Computed values

Calculations on YScO3 (P63cm) (temp. 300 K) with DFT-r2SCAN yield a frequency below which phonons contribute 50% of κL of 68 cm-1 and a frequency below which phonons contribute 90% of κL of 188 cm-1.

Calculations on ErPtIn (P-62m) with DFT-r2SCAN yield an Im ε_inter at ħω = 3 eV of 12 and an Im ε_inter at ħω = 5 eV of 8.3.

With DFT-r2SCAN, we obtain for Mn3InC (Pm-3m) a bulk elastic modulus of 114 GPa.

Calculations on an Al_Si center in La2Ti2SiO9 (C2/m) with r²SCAN with HSE06 band edges yield a number of unpaired electrons in the +2 charge state of 1, a number of unpaired electrons in the +1 charge state of 0.00 and a number of unpaired electrons in the -1 charge state of 0.00.

With DFT-r2SCAN, we obtain for interfacial F interstitial, NiGe(010) on Ge(001) (1.55·10¹⁴ at./cm²) (remark: another sort of site lies lower; a lone dopant may differ; an idealized interface; this method failed its lab check) an impurity energy at the interface relative to the Ge interior of -0.83 eV, a bulk-to-interface segregation energy ΔE_seg (NiGe bulk reference) of -2.07 eV and a partitioning energy (bulk NiGe minus bulk Ge) of 1.23 eV.

With DFT-r2SCAN, we obtain for Fe2InSi (P4/mmm) (on the lattice of Fe2AlSi) a calculated band gap of 0.00 eV.

With DFT-PBEsol, we obtain for Cs4InCuAs2 (C2/m) an E_form of -0.22 eV atom⁻¹.

With r²SCAN+rVV10 with HSE06 band edges, we obtain for MgTe2O5 (110) [Pbcn] contacted by BaNbO3 (110) [Pm-3m] (remark: this method failed a lab check: a barrier's change between two metals on one substrate) an n-type barrier height of 0.89 eV and a p-type barrier height of 2.39 eV.

Calculations on CoGa3 (P42/mnm) with DFT-r2SCAN yield a width of the hyperbolic energy window of 0.00 eV, a C* of 3, a perceptual lightness L* of 75, an a* of 0.00, a yellowness (b*) of -3 and a lowest principal plasma energy of 2.46 eV.

With r²SCAN+rVV10 with HSE06 band edges, we obtain for SrSe (100) [Fm-3m] contacted by Mo (100) [Im-3m], lattice match 2 (remark: this method failed a lab check: a barrier's change between two metals on one substrate) an n-type barrier height of 0.422 eV and a p-type barrier height of 2.52 eV.

With DFT-r2SCAN, we obtain for MgAg5Zn (P4/mmm) (remark: metallic, and in good metals electrons carry most of the heat) a bulk modulus divided by modulus of rigidity of 4.24, a compressional wave velocity of 3.66 km s⁻¹, a S-wave velocity VS of 1.55 km s⁻¹, a Debye-averaged speed of sound of 1.75 km s⁻¹, a Debye temp. of 199 K and a minimum lattice contribution to the thermal conductivity of 0.55 W/(m·K).

Calculations on MgHg3Se3Te (P3m1) (-1.5% biaxial strain in the (11-20) plane) with DFT-PBEsol yield a strain energy of 2.404 meV atom⁻¹ and a mean in-plane stress (negative in compression) of -0.854 GPa.

Calculations on the (10-11) Co2Al5 surface (P63/mmc) (top layer Al, then 2 Co) with DFT-r2SCAN yield a workfunction of 4.60 eV.

With r²SCAN+rVV10, we obtain for CsTlCdBr4 (P21/m) a ⟨q_Bader⟩(Cs) of 0.86 e, a ⟨q_Bader⟩(Tl) of 0.70 e, a ⟨q_Bader⟩(Cd) of 0.98 e and a ⟨q_Bader⟩(Br) of -0.63 e.

With r²SCAN+rVV10, we obtain for L12 FePt3 ((001) biaxial strain, ε = -1.6%) (remark: not the ground state) an electronic density of states near the Fermi level (within about 0.2 eV) of 0.743 states/eV per atom, an average Fermi velocity of 4.218 10⁵ m/s, a spin polarization P close to the Fermi level of -26.86 % and a largest atomic spin magnetic moment of 3.496 μ_B. In the lab, unstrained FePt3 (Cu3Au type, Pm-3m) shows an ordered moment of 3.3 μB (for Fe, 0 K, saturation moment).

With DFT-r2SCAN, we obtain for NaBS2 (R-3c) a Bader volume averaged over Na sites of 10.3 Å^3, a Bader volume averaged over B sites of 4.2 Å^3 and a Bader volume averaged over S sites of 33.7 Å^3.